DFT results

Formula	Symmetry	Theory	Remark	Magnetic moment [μB/formula unit]
CrPd14Ga	P4/mmm	r²SCAN	-	2.91
La3TeS2Br3	P2_1/m, no. 11	r2SCAN+D4	-	0.00
FeCdRb2Cl6	C2/m, no. 12	r2SCAN+U+rVV10	-	0.00
orthorhombic perovskite calcium ruthenium trioxide	-	r²SCAN	-	2.0
Fe2Ni2BaN4	P4/nbm, no. 125	r²SCAN	the magnetic order is undecided	0.00
V3Ge2Sn	Imm2, no. 44	revTPSS	doubtful; another spin order may be lower	3.31
LaFrO2	P6_3/mmc, no. 194	HSE	-	0.00
TmAgGe2S4	Cm, no. 8	r2SCAN+rVV10	4f moments left out	0.00